Simulation summary

crystal & space group & case & method & median heat-carrier speed in the least thermally conductive direction [km/s] & median τ of heat-carrying phonons along the direction of lowest κ [ps] \\
\hline
trigonal Nb$_3$SeBr$_7$ & P3m1 & 600 K & r2SCAN+rVV10 & 1.2 & 14 \\